Simulation summary

Q: What does r2SCAN give for Cr3Fe (P2/m, No. 10)?
A: The average net Bader charge per Cr atom is 0.16 e and the average net Bader charge per Fe atom is -0.49 e.

Task: estimate the r2SCAN result for KScS2 (P63/mmc, No. 194).
Answer: m_e* 0.79 m0

Task: estimate the r2SCAN+rVV10 result for Sr19In8N7 (Fm-3m, No. 225).
Answer: E_form -0.70 eV atom⁻¹

Q: What does r2SCAN give for Na2MnUSe4 (P2/m, No. 10)?
A: The m_e*[010] is 2.7 m0 and the m_e* along a is 2.9 m0.

Q: What does r2SCAN give for a VCr3Mn(010) slab (Cmmm, No. 65)?
A: The surface formation energy is 2.55 J/m².

Q: What does r2SCAN give for Fe13Ge2 (P-1)?
A: The average net Bader charge per Fe atom is 0.06 e and the average net Bader charge per Ge atom is -0.41 e.

Q: What does HSE06 give for Cs2LiAmBr6 (Fm-3m, No. 225)?
A: The calculated bandgap energy is 2.44 eV.

Q: What does r2SCAN+U+rVV10 give for Tl2CrBr4 (I4/mmm, No. 139)?
A: The bare conduction-electron plasma energy E_p is 1.72 eV, the smallest principal value of unscreened ħω_p is 0.12 eV, the energy of the lowest plasmon mode is 1.16 eV, the width of the transparency window above the plasmon is 2.89 eV, the solar absorptance of an opaque sample is 82 % and the visible light transmission (VLT) through a 10 nm film is 88 %.

Task: estimate the r2SCAN+rVV10 result for Fm-3m SrS(100) on I-42d MgSiAs2(001), fit 2.
Answer: work of separation 0.646 J/m², minimum interfacial distance 2.59 Å and interface dipole (ID) -2.31 eV

Q: What does HSE06 give for NdDyBiO4Br (P4mm, No. 99) (remark: 4f moments left out)?
A: The net magnetic moment μ is 0.00 μB per atom.

Q: What does r2SCAN+rVV10 give for La4GeSe2S (Imma, No. 74)?
A: The La 5d PDOS at E_F (states/eV/La atom) is 0.59, the La 4f PDOS at E_F (states/eV/La atom) is 0.11, the Ge 4s PDOS at E_F (states/eV/Ge atom) is 0.002, the Ge 4p PDOS at E_F (states/eV/Ge atom) is 0.15, the Se 4p PDOS at E_F (states/eV/Se atom) is 0.064 and the S 3p PDOS at E_F (states/eV/S atom) is 0.040.

Q: What does r2SCAN give for FeAsSe (P21)?
A: The E_nonpolar − E_polar is 343 meV atom⁻¹.

Task: estimate the r2SCAN result for CaMg3H4P4 (P2, No. 3) (remark: doubtful: it relaxed to a cell whose proportions differ from the given one's by over 8%).
Answer: calculated bandgap energy 2.21 eV

Task: estimate the r2SCAN result for Ti12IrIn3 (P4/mmm).
Answer: total m_s (with SOC) 14.26 μB per formula unit

Task: estimate the r2SCAN+U+rVV10 shifted to the HSE06 gap result for KMnCrCl5 (C2/c, No. 15).
Answer: index of refraction at 6° to the a-axis for a wavelength of 589 nm 1.69, n (E ∥ b, λ = 589 nm) 1.72 and refractive index approximately perpendicular to (001) at a wavelength of 589 nm 1.75

Task: estimate the LDA result for HfVS3Te (P3m1, No. 156).
Answer: density of states within about 0.2 eV of the Fermi energy 0.453 states/eV per atom, spin polarization near E_F 67.84 % and largest single-site spin moment (m_max) 1.092 Bohr magnetons

Task: estimate the r2SCAN result for La2ScCu3Ge4 (P-4m2, No. 115).
Answer: La 5d PDOS at E_F (states/eV/La atom) 0.12, La 4f PDOS at E_F (states/eV/La atom) 0.027, Sc 3d PDOS at E_F (states/eV/Sc atom) 0.19, Cu 3d PDOS at E_F (states/eV/Cu atom) 0.071, Ge 4s PDOS at E_F (states/eV/Ge atom) 0.021 and Ge 4p PDOS at E_F (states/eV/Ge atom) 0.14

Task: estimate the r2SCAN+U result for CuGaO3 (C2/m, No. 12).
Answer: average volume per atom 10.8 Å³ per atom

Q: What does r2SCAN+rVV10 give for a KNaHgGe(10-1) slab (P21/m, No. 11)?
A: The work function Φ is 2.19 eV.

Q: What does r2SCAN with spin–orbit coupling give for Ba3SrNb2O9 (P63/m, No. 176)?
A: The SOC-induced valence-band spin splitting is 0.00 meV, the VB spin-splitting coefficient α is 0.00 eV Å, the conduction-band spin splitting is 0.00 meV and the linear spin-splitting coefficient of the conduction band is 0.00 eV Å.

Q: What does HSE06 give for LiCa2AuN2 (P42/mnm)?
A: The calculated E_g^dir is 1.75 eV, the calculated band gap in the presence of spin-orbit coupling is 1.60 eV and the calculated direct gap E_g,dir with spin-orbit coupling included is 1.60 eV.

Task: estimate the PBEsol result for Mg5OTe4 (I-4m2, No. 119).
Answer: m_e* 0.17 m0

Task: estimate the r2SCAN result for a-Ta3P (remark: a learned potential made the glass).
Answer: harmonic specific heat at 100 K 0.109 J/g·K, harmonic specific heat at 150 K 0.134 J/g·K, harmonic specific heat at 200 K 0.148 J/g·K, harmonic specific heat at 250 K 0.156 J/g·K, harmonic specific heat at room temperature 0.161 J/g·K and harmonic specific heat at 400 K 0.166 J/g·K

Q: What does LDA give for TiSn3S3Se5 (P3m1, No. 156) (-0.8% uniaxial strain along [1-100]) (remark: doubtful: the cells may differ in a second way, such as a distortion that only some of them made, so their differences needn't come from the stated change)?
A: The calculated bandgap energy is 0.16 eV.